Computed values

silver palladium tin fluoride Ag2PdSnF8 (space group P-1, triclinic), p-type transport by HSE06+SOC (remark: The holes are so heavy that they may hop rather than move in bands, which the calculation assumes) → Seebeck coefficient at 900 K (doping 1e+18 per cm³) 824 μV/K, Seebeck coefficient at 900 K (doping 1e+19 per cm³) 625 μV/K, Seebeck coefficient at 900 K (doping 1e+20 per cm³) 427 μV/K, Seebeck coefficient at 900 K (doping 1e+21 per cm³) 224 μV/K
cubic struvite analogue CsMgAsO4·6H2O, p-type transport by HSE06+SOC (remark: The holes are so heavy that they may hop rather than move in bands, which the calculation assumes) → Seebeck coefficient at 900 K (doping 1e+18 per cm³) 841 μV/K, Seebeck coefficient at 900 K (doping 1e+19 per cm³) 642 μV/K, Seebeck coefficient at 900 K (doping 1e+20 per cm³) 444 μV/K, Seebeck coefficient at 900 K (doping 1e+21 per cm³) 243 μV/K
Bi3ScS6 (space group R-3), electrons by HSE06+SOC → Seebeck coefficient at 900 K (doping 1e+18 per cm³) -698 μV/K, Seebeck coefficient at 900 K (doping 1e+19 per cm³) -500 μV/K, Seebeck coefficient at 900 K (doping 1e+20 per cm³) -301 μV/K, Seebeck coefficient at 900 K (doping 1e+21 per cm³) -100 μV/K
WO2F2 (space group Cmcm), electrons by HSE06+SOC → Seebeck coefficient at 900 K (doping 1e+18 per cm³) -685 μV/K, Seebeck coefficient at 900 K (doping 1e+19 per cm³) -486 μV/K, Seebeck coefficient at 900 K (doping 1e+20 per cm³) -289 μV/K, Seebeck coefficient at 900 K (doping 1e+21 per cm³) -108 μV/K
Ag2In2Se3S (space group C2, monoclinic), conduction-band electrons by r2SCAN+SOC (remark: The undoped crystal's own electrons and holes change the coefficient by 10 μV/K or more up to 10¹⁸ per cm³ at 900 K, and the second set's often at heavier doping and lower temperature too. Those values hang on the gap, and on giving electrons and holes the same relaxation time. r2SCAN usually makes a gap too narrow. HSE06 gives these bands a gap of 1.15 eV) → Seebeck coefficient at 900 K (doping 1e+18 per cm³) -312 μV/K, Seebeck coefficient at 900 K (doping 1e+19 per cm³) -181 μV/K, Seebeck coefficient at 900 K (doping 1e+20 per cm³) -68 μV/K
MgBeSi2As4 (space group I-4, tetragonal), p-type transport by HSE06+SOC → Seebeck coefficient at 900 K (doping 1e+18 per cm³) 681 μV/K, Seebeck coefficient at 900 K (doping 1e+19 per cm³) 483 μV/K, Seebeck coefficient at 900 K (doping 1e+20 per cm³) 292 μV/K, Seebeck coefficient at 900 K (doping 1e+21 per cm³) 138 μV/K
PbS2 (space group Pa-3), holes by r2SCAN+SOC (remark: The undoped crystal's own electrons and holes change the coefficient by 10 μV/K or more up to 10¹⁹ per cm³ at 900 K, and the second set's often at heavier doping and lower temperature too. Those values hang on the gap, and on giving electrons and holes the same relaxation time. r2SCAN usually makes a gap too narrow. HSE06 gives these bands a gap of 1.00 eV) → Seebeck coefficient at 900 K (doping 1e+18 per cm³) 361 μV/K, Seebeck coefficient at 900 K (doping 1e+19 per cm³) 365 μV/K, Seebeck coefficient at 900 K (doping 1e+20 per cm³) 195 μV/K, Seebeck coefficient at 900 K (doping 1e+21 per cm³) 73 μV/K
RbPbPS4 (space group P212121, orthorhombic), conduction-band electrons by HSE06+SOC → Seebeck coefficient at 900 K (doping 1e+18 per cm³) -679 μV/K, Seebeck coefficient at 900 K (doping 1e+19 per cm³) -481 μV/K, Seebeck coefficient at 900 K (doping 1e+20 per cm³) -285 μV/K, Seebeck coefficient at 900 K (doping 1e+21 per cm³) -113 μV/K
silver bismuth oxide Ag2BiO3 (space group Pnn2, orthorhombic), conduction-band electrons by HSE06+SOC → Seebeck coefficient at 900 K (doping 1e+18 per cm³) -744 μV/K, Seebeck coefficient at 900 K (doping 1e+19 per cm³) -550 μV/K, Seebeck coefficient at 900 K (doping 1e+20 per cm³) -352 μV/K, Seebeck coefficient at 900 K (doping 1e+21 per cm³) -155 μV/K
barium strontium magnesium phosphide BaSrMgP2 (space group Cmc21, orthorhombic), p-type transport by HSE06+SOC → Seebeck coefficient at 900 K (doping 1e+18 per cm³) 690 μV/K, Seebeck coefficient at 900 K (doping 1e+19 per cm³) 493 μV/K, Seebeck coefficient at 900 K (doping 1e+20 per cm³) 301 μV/K, Seebeck coefficient at 900 K (doping 1e+21 per cm³) 138 μV/K
mercury zinc selenide Hg2ZnSe3 (space group Cc, monoclinic), conduction-band electrons by HSE06+SOC → Seebeck coefficient at 900 K (doping 1e+18 per cm³) -231 μV/K, Seebeck coefficient at 900 K (doping 1e+19 per cm³) -126 μV/K
cesium mercury fluoride Cs2HgF4 (space group I4/mmm, tetragonal), conduction-band electrons by HSE06+SOC → Seebeck coefficient at 900 K (doping 1e+18 per cm³) -571 μV/K, Seebeck coefficient at 900 K (doping 1e+19 per cm³) -374 μV/K, Seebeck coefficient at 900 K (doping 1e+20 per cm³) -188 μV/K, Seebeck coefficient at 900 K (doping 1e+21 per cm³) -60 μV/K
anatase-type tantalum oxynitride, p-type transport by r2SCAN+SOC → Seebeck coefficient at 900 K (doping 1e+18 per cm³) 672 μV/K, Seebeck coefficient at 900 K (doping 1e+19 per cm³) 475 μV/K, Seebeck coefficient at 900 K (doping 1e+20 per cm³) 284 μV/K, Seebeck coefficient at 900 K (doping 1e+21 per cm³) 146 μV/K
CeMg2Si2-type BaPd2As2, conduction-band electrons by r2SCAN+SOC (remark: The undoped crystal's own electrons and holes change the coefficient by 10 μV/K or more up to 10²¹ per cm³ at 300 K, up to 10²¹ at 600 K and up to 10²¹ at 900 K, and the second set's often at heavier doping and lower temperature too. Those values hang on the overlap, and on giving electrons and holes the same relaxation time. r2SCAN can close a real gap) → Seebeck coefficient at 900 K (doping 1e+18 per cm³) -16 μV/K, Seebeck coefficient at 900 K (doping 1e+19 per cm³) -16 μV/K, Seebeck coefficient at 900 K (doping 1e+20 per cm³) -15 μV/K, Seebeck coefficient at 900 K (doping 1e+21 per cm³) -12 μV/K
aluminum hafnium oxide Al2HfO5 (space group Cmcm, orthorhombic), conduction-band electrons by HSE06+SOC → Seebeck coefficient at 900 K (doping 1e+18 per cm³) -652 μV/K, Seebeck coefficient at 900 K (doping 1e+19 per cm³) -456 μV/K, Seebeck coefficient at 900 K (doping 1e+20 per cm³) -275 μV/K, Seebeck coefficient at 900 K (doping 1e+21 per cm³) -129 μV/K
K3Si(NO3)F6 (space group P63/mmc, hexagonal), conduction-band electrons by HSE06+SOC (remark: The electrons are so heavy that they may hop rather than move in bands, which the calculation assumes) → Seebeck coefficient at 900 K (doping 1e+18 per cm³) -758 μV/K, Seebeck coefficient at 900 K (doping 1e+19 per cm³) -559 μV/K, Seebeck coefficient at 900 K (doping 1e+20 per cm³) -360 μV/K, Seebeck coefficient at 900 K (doping 1e+21 per cm³) -157 μV/K
AgAlSeS (space group I212121, orthorhombic), p-type transport by HSE06+SOC → Seebeck coefficient at 900 K (doping 1e+18 per cm³) 808 μV/K, Seebeck coefficient at 900 K (doping 1e+19 per cm³) 610 μV/K, Seebeck coefficient at 900 K (doping 1e+20 per cm³) 412 μV/K, Seebeck coefficient at 900 K (doping 1e+21 per cm³) 218 μV/K
lanthanum yttrium scandium sulfide La2YScS6 (space group P21/c, monoclinic), p-type transport by r2SCAN+SOC → Seebeck coefficient at 900 K (doping 1e+18 per cm³) 641 μV/K, Seebeck coefficient at 900 K (doping 1e+19 per cm³) 443 μV/K, Seebeck coefficient at 900 K (doping 1e+20 per cm³) 255 μV/K, Seebeck coefficient at 900 K (doping 1e+21 per cm³) 110 μV/K
rock-salt barium sulfide (space group Fm-3m, cubic), conduction-band electrons by HSE06+SOC → Seebeck coefficient at 900 K (doping 1e+18 per cm³) -643 μV/K, Seebeck coefficient at 900 K (doping 1e+19 per cm³) -445 μV/K, Seebeck coefficient at 900 K (doping 1e+20 per cm³) -252 μV/K, Seebeck coefficient at 900 K (doping 1e+21 per cm³) -92 μV/K
bismuth magnesium gallium oxide BiMg2GaO6 (space group R3, rhombohedral), conduction-band electrons by HSE06+SOC → Seebeck coefficient at 900 K (doping 1e+18 per cm³) -514 μV/K, Seebeck coefficient at 900 K (doping 1e+19 per cm³) -318 μV/K, Seebeck coefficient at 900 K (doping 1e+20 per cm³) -142 μV/K
calcium iridium silicide Ca2Ir2Si (space group C2/c, monoclinic), conduction-band electrons by r2SCAN+SOC (remark: The undoped crystal's own electrons and holes change the coefficient by 10 μV/K or more up to 10²¹ per cm³ at 300 K, up to 10²¹ at 600 K and up to 10²¹ at 900 K, and the second set's often at heavier doping and lower temperature too. Those values hang on the overlap, and on giving electrons and holes the same relaxation time. HSE06 gives these bands no gap) → Seebeck coefficient at 900 K (doping 1e+18 per cm³) -20 μV/K, Seebeck coefficient at 900 K (doping 1e+19 per cm³) -20 μV/K, Seebeck coefficient at 900 K (doping 1e+20 per cm³) -19 μV/K, Seebeck coefficient at 900 K (doping 1e+21 per cm³) -17 μV/K
wolframite-type gallium niobate, conduction-band electrons by HSE06+SOC → Seebeck coefficient at 900 K (doping 1e+18 per cm³) -764 μV/K, Seebeck coefficient at 900 K (doping 1e+19 per cm³) -566 μV/K, Seebeck coefficient at 900 K (doping 1e+20 per cm³) -370 μV/K, Seebeck coefficient at 900 K (doping 1e+21 per cm³) -189 μV/K
KSr4(BO3)3 (space group Ama2, orthorhombic), p-type transport by HSE06+SOC (remark: The holes are so heavy that they may hop rather than move in bands, which the calculation assumes) → Seebeck coefficient at 900 K (doping 1e+18 per cm³) 775 μV/K, Seebeck coefficient at 900 K (doping 1e+19 per cm³) 577 μV/K, Seebeck coefficient at 900 K (doping 1e+20 per cm³) 378 μV/K, Seebeck coefficient at 900 K (doping 1e+21 per cm³) 175 μV/K
indium aluminum antimonide InAlSb2 (space group I-42d, tetragonal), p-type transport by HSE06+SOC → Seebeck coefficient at 900 K (doping 1e+18 per cm³) 575 μV/K, Seebeck coefficient at 900 K (doping 1e+19 per cm³) 380 μV/K, Seebeck coefficient at 900 K (doping 1e+20 per cm³) 197 μV/K, Seebeck coefficient at 900 K (doping 1e+21 per cm³) 78 μV/K
UO2F2 (space group R-3m), holes by HSE06+SOC → Seebeck coefficient at 900 K (doping 1e+18 per cm³) 800 μV/K, Seebeck coefficient at 900 K (doping 1e+19 per cm³) 602 μV/K, Seebeck coefficient at 900 K (doping 1e+20 per cm³) 404 μV/K, Seebeck coefficient at 900 K (doping 1e+21 per cm³) 210 μV/K
KC6O3NH2Cl2 (space group P-1, triclinic), conduction-band electrons by HSE06+SOC (remark: The electrons are so heavy that they may hop rather than move in bands, which the calculation assumes) → Seebeck coefficient at 900 K (doping 1e+18 per cm³) -772 μV/K, Seebeck coefficient at 900 K (doping 1e+19 per cm³) -574 μV/K, Seebeck coefficient at 900 K (doping 1e+20 per cm³) -375 μV/K, Seebeck coefficient at 900 K (doping 1e+21 per cm³) -172 μV/K
WO3 (space group Pbcm), electrons by HSE06+SOC → Seebeck coefficient at 900 K (doping 1e+18 per cm³) -634 μV/K, Seebeck coefficient at 900 K (doping 1e+19 per cm³) -437 μV/K, Seebeck coefficient at 900 K (doping 1e+20 per cm³) -246 μV/K, Seebeck coefficient at 900 K (doping 1e+21 per cm³) -90 μV/K
Ti(PO4)F (space group C2/c, monoclinic), conduction-band electrons by r2SCAN+SOC → Seebeck coefficient at 900 K (doping 1e+18 per cm³) -825 μV/K, Seebeck coefficient at 900 K (doping 1e+19 per cm³) -627 μV/K, Seebeck coefficient at 900 K (doping 1e+20 per cm³) -429 μV/K, Seebeck coefficient at 900 K (doping 1e+21 per cm³) -234 μV/K
hexagonal lithium phosphide (space group P63/mmc, hexagonal), p-type transport by r2SCAN+SOC (remark: The undoped crystal's own electrons and holes change the coefficient by 10 μV/K or more up to 10¹⁸ per cm³ at 900 K, and the second set's often at heavier doping and lower temperature too. Those values hang on the gap, and on giving electrons and holes the same relaxation time. r2SCAN usually makes a gap too narrow. HSE06 gives these bands a gap of 1.28 eV) → Seebeck coefficient at 900 K (doping 1e+18 per cm³) 658 μV/K, Seebeck coefficient at 900 K (doping 1e+19 per cm³) 516 μV/K, Seebeck coefficient at 900 K (doping 1e+20 per cm³) 320 μV/K, Seebeck coefficient at 900 K (doping 1e+21 per cm³) 138 μV/K
SrMoO4 (space group Cmcm), holes by r2SCAN+SOC → Seebeck coefficient at 900 K (doping 1e+18 per cm³) 871 μV/K, Seebeck coefficient at 900 K (doping 1e+19 per cm³) 672 μV/K, Seebeck coefficient at 900 K (doping 1e+20 per cm³) 474 μV/K, Seebeck coefficient at 900 K (doping 1e+21 per cm³) 279 μV/K
Y-Mg-Al compound YMgAl (space group P-62m, hexagonal), p-type transport by HSE06+SOC → Seebeck coefficient at 900 K (doping 1e+18 per cm³) -22 μV/K, Seebeck coefficient at 900 K (doping 1e+19 per cm³) -22 μV/K, Seebeck coefficient at 900 K (doping 1e+20 per cm³) -19 μV/K, Seebeck coefficient at 900 K (doping 1e+21 per cm³) 23 μV/K
AsTeSe (space group C2/m, monoclinic), conduction-band electrons by r2SCAN+SOC (remark: The undoped crystal's own electrons and holes change the coefficient by 10 μV/K or more up to 10¹⁸ per cm³ at 300 K, up to 10¹⁹ at 600 K and up to 10²⁰ at 900 K, and the second set's often at heavier doping and lower temperature too. Those values, of which some even have their sign reversed, hang on the gap, and on giving electrons and holes the same relaxation time. r2SCAN usually makes a gap too narrow. HSE06 gives these bands a gap of 0.43 eV) → Seebeck coefficient at 900 K (doping 1e+18 per cm³) 66 μV/K, Seebeck coefficient at 900 K (doping 1e+19 per cm³) -30 μV/K, Seebeck coefficient at 900 K (doping 1e+20 per cm³) -262 μV/K, Seebeck coefficient at 900 K (doping 1e+21 per cm³) -131 μV/K